First-principles data

## KNa₂Sb [#225]
DFT (r2SCAN) results
cell volume V: 459.4 Å³
number of formula units Z: 4
volume per atom: 28.71 Å³

## Rb₂LiTlCl₆ [#225]
DFT (PBEsol) results
cell volume V (40 atoms): 1063 Å³

## TiP₄ [#65]
rVV10 results
cell volume V: 168.6 Å³
number of atoms in the cell: 10

## HfTaN [#129]
BEEF-vdW results
cell volume V: 85.62 Å³
number of formula units Z: 2